Calculated properties

filled skutterudite CaFe$_4$Sb$_{12}$, double counting: fixed, kelvin: 600 by PBEsol+DMFT at 600 K with a fixed double counting → share of the density of states projected onto magnetic ions at the poorer gap edge in dynamical mean-field theory (0 if there is no gap or a wide band sets it) 0.0 %
CoRhO4 (space group P2/m), double counting: fixed, kelvin: 600 by PBEsol+DMFT at 600 K with a fixed double counting → share of the density of states projected onto magnetic ions at the poorer gap edge in dynamical mean-field theory (0 if there is no gap or a wide band sets it) 0.0 %
KCaCo$_2$N$_2$ (space group P-4m2, no. 115), double counting: fixed, kelvin: 600 by PBEsol+DMFT at 600 K with a fixed double counting → share of the density of states projected onto magnetic ions at the poorer gap edge in dynamical mean-field theory (0 if there is no gap or a wide band sets it) 0.0 %
Y$_2$Mn$_2$O$_5$ (space group C2/m, no. 12), double counting: following, kelvin: 600 by PBEsol+DMFT at 600 K → share of the density of states projected onto magnetic ions at the poorer gap edge in dynamical mean-field theory (0 if there is no gap or a wide band sets it) 11 %, mean long-time local moment on manganese in dynamical mean-field theory 4.8 Bohr magnetons
CrNi (space group P4/mmm, no. 123), double counting: fixed, kelvin: 600 by PBEsol+DMFT at 600 K with a fixed double counting → share of the density of states projected onto magnetic ions at the poorer gap edge in dynamical mean-field theory (0 if there is no gap or a wide band sets it) 0.0 %
Sr5Co2Fe2O11 (space group I4/mmm), double counting: following, kelvin: 600 by PBEsol+DMFT at 600 K → share of the density of states projected onto magnetic ions at the poorer gap edge in dynamical mean-field theory (0 if there is no gap or a wide band sets it) 58 %
Mg$_2$NiRh$_4$PtB$_2$ (space group P4/mbm, no. 127), double counting: fixed, kelvin: 600 by PBEsol+DMFT at 600 K with a fixed double counting → share of the density of states projected onto magnetic ions at the poorer gap edge in dynamical mean-field theory (0 if there is no gap or a wide band sets it) 0.0 %
FeTcO$_3$ (space group Pnma, no. 62), double counting: fixed, kelvin: 600 by PBEsol+DMFT at 600 K with a fixed double counting → share of the density of states projected onto magnetic ions at the poorer gap edge in dynamical mean-field theory (0 if there is no gap or a wide band sets it) 49 %
Ba2CaMn2Bi2O2 (space group I4/mmm), u: 4.0, double counting: following, kelvin: 600 by PBEsol+DMFT at 600 K with U = 4 eV → share of the density of states projected onto magnetic ions at the poorer gap edge in dynamical mean-field theory (0 if there is no gap or a wide band sets it) 14 %
CrSBr (space group Pmmn) by PBEsol+DMFT at 600 K → share of the density of states projected onto magnetic ions at the poorer gap edge in dynamical mean-field theory (0 if there is no gap or a wide band sets it) 64 %, mean long-time local moment on chromium in dynamical mean-field theory 3.1 Bohr magnetons
LiMnTiO$_4$ (space group C2/c, no. 15) by PBEsol+DMFT at 600 K → share of the density of states projected onto magnetic ions at the poorer gap edge in dynamical mean-field theory (0 if there is no gap or a wide band sets it) 16 %, mean long-time local moment on manganese in dynamical mean-field theory 3.9 Bohr magnetons
Y$_4$Co$_4$Ga (space group C2/m, no. 12) by PBEsol+DMFT at 600 K with a fixed double counting → share of the density of states projected onto magnetic ions at the poorer gap edge in dynamical mean-field theory (0 if there is no gap or a wide band sets it) 0.0 %, mean long-time local moment on cobalt in dynamical mean-field theory 0.3 Bohr magnetons
CsTiO$_2$ (space group Fd-3m, no. 227), double counting: fixed, kelvin: 600 by PBEsol+DMFT at 600 K with a fixed double counting → share of the density of states projected onto magnetic ions at the poorer gap edge in dynamical mean-field theory (0 if there is no gap or a wide band sets it) 0.0 %
lithium cobalt orthosilicate (space group I-4, no. 82), double counting: following, kelvin: 1200 by PBEsol+DMFT at 1200 K → share of the density of states projected onto magnetic ions at the poorer gap edge in dynamical mean-field theory (0 if there is no gap or a wide band sets it) 86 %
GdFeSi (space group P4/nmm, no. 129), double counting: fixed, kelvin: 600 by PBEsol+DMFT at 600 K with a fixed double counting → share of the density of states projected onto magnetic ions at the poorer gap edge in dynamical mean-field theory (0 if there is no gap or a wide band sets it) 0.0 %
Fe$_2$RhB (space group Cmcm, no. 63), double counting: fixed, kelvin: 600 by PBEsol+DMFT at 600 K with a fixed double counting → share of the density of states projected onto magnetic ions at the poorer gap edge in dynamical mean-field theory (0 if there is no gap or a wide band sets it) 0.0 %, mean long-time local moment on iron in dynamical mean-field theory 2.1 Bohr magnetons
Na3NiO3 (space group Cmc21), double counting: following, kelvin: 600 by PBEsol+DMFT at 600 K → share of the density of states projected onto magnetic ions at the poorer gap edge in dynamical mean-field theory (0 if there is no gap or a wide band sets it) 69 %
Sc$_2$VH$_6$ (space group Immm, no. 71), double counting: fixed, kelvin: 600 by PBEsol+DMFT at 600 K with a fixed double counting → share of the density of states projected onto magnetic ions at the poorer gap edge in dynamical mean-field theory (0 if there is no gap or a wide band sets it) 0.0 %
Lu$_3$Fe$_2$Si$_3$ (space group Cmcm, no. 63), double counting: fixed, kelvin: 600 by PBEsol+DMFT at 600 K with a fixed double counting → share of the density of states projected onto magnetic ions at the poorer gap edge in dynamical mean-field theory (0 if there is no gap or a wide band sets it) 0.0 %
Cs$_3$Ru$_2$O$_8$ (space group R-3m, no. 166), j: 0.2, double counting: following, kelvin: 600 by PBEsol+DMFT at 600 K with J = 0.2 eV → share of the density of states projected onto magnetic ions at the poorer gap edge in dynamical mean-field theory (0 if there is no gap or a wide band sets it) 0.0 %
CaCoO$_2$ (space group R-3m, no. 166), double counting: following, kelvin: 600 by PBEsol+DMFT at 600 K → share of the density of states projected onto magnetic ions at the poorer gap edge in dynamical mean-field theory (0 if there is no gap or a wide band sets it) 79 %, mean long-time local moment on cobalt in dynamical mean-field theory 2.9 Bohr magnetons
Cs2Co2O5 (space group R-3m), double counting: fixed, kelvin: 600 by PBEsol+DMFT at 600 K with a fixed double counting → share of the density of states projected onto magnetic ions at the poorer gap edge in dynamical mean-field theory (0 if there is no gap or a wide band sets it) 0.0 %
Ni$_2$H (space group P4/nmm, no. 129), double counting: fixed, kelvin: 600 by PBEsol+DMFT at 600 K with a fixed double counting → share of the density of states projected onto magnetic ions at the poorer gap edge in dynamical mean-field theory (0 if there is no gap or a wide band sets it) 0.0 %
Fe$_2$Cl$_3$ (space group Cm, no. 8), double counting: fixed, kelvin: 600 by PBEsol+DMFT at 600 K with a fixed double counting → share of the density of states projected onto magnetic ions at the poorer gap edge in dynamical mean-field theory (0 if there is no gap or a wide band sets it) 2 %
Nb$_6$Mn$_{16}$Si$_7$ (space group Fm-3m, no. 225), double counting: fixed, kelvin: 600 by PBEsol+DMFT at 600 K with a fixed double counting → share of the density of states projected onto magnetic ions at the poorer gap edge in dynamical mean-field theory (0 if there is no gap or a wide band sets it) 0.0 %
CsCo2Bi2 (space group I4/mmm), double counting: fixed, kelvin: 600 by PBEsol+DMFT at 600 K with a fixed double counting → share of the density of states projected onto magnetic ions at the poorer gap edge in dynamical mean-field theory (0 if there is no gap or a wide band sets it) 0.0 %
ScCo$_3$B$_2$ (space group P6/mmm, no. 191), double counting: fixed, kelvin: 600 by PBEsol+DMFT at 600 K with a fixed double counting → share of the density of states projected onto magnetic ions at the poorer gap edge in dynamical mean-field theory (0 if there is no gap or a wide band sets it) 0.0 %
TaVMn (space group Imma), double counting: fixed, kelvin: 600 by PBEsol+DMFT at 600 K with a fixed double counting → share of the density of states projected onto magnetic ions at the poorer gap edge in dynamical mean-field theory (0 if there is no gap or a wide band sets it) 0.0 %, mean long-time local moment on manganese in dynamical mean-field theory 0.5 Bohr magnetons
NaLaVO$_4$ (space group P4/nmm, no. 129), double counting: following, kelvin: 1200 by PBEsol+DMFT at 1200 K → share of the density of states projected onto magnetic ions at the poorer gap edge in dynamical mean-field theory (0 if there is no gap or a wide band sets it) 0.0 %
LaNiO$_3$ (space group R-3c, no. 167), double counting: following, kelvin: 600 by PBEsol+DMFT at 600 K → share of the density of states projected onto magnetic ions at the poorer gap edge in dynamical mean-field theory (0 if there is no gap or a wide band sets it) 0.0 %
CoH (space group Fm-3m), j: 0.44, double counting: fixed, kelvin: 600 by PBEsol+DMFT at 600 K with J = 0.44 eV and a fixed double counting → share of the density of states projected onto magnetic ions at the poorer gap edge in dynamical mean-field theory (0 if there is no gap or a wide band sets it) 0.0 %
rhombohedral CrCl3 (space group R-3), double counting: following, kelvin: 600 by PBEsol+DMFT at 600 K → share of the density of states projected onto magnetic ions at the poorer gap edge in dynamical mean-field theory (0 if there is no gap or a wide band sets it) 67 %, mean long-time local moment on chromium in dynamical mean-field theory 3.0 Bohr magnetons